Calculated properties

CaMg4Au2 in P42/mnm, interstitial F
functional: r2SCAN meta-GGA
single-atom fluorine binding energy in the host: 4.79 eV
change in cell volume induced by one extra fluorine atom: 6.3 Å3
M<sub>tot</sub>(host cell + one F atom) − M<sub>tot</sub>(host cell): 0.00 Bohr magnetons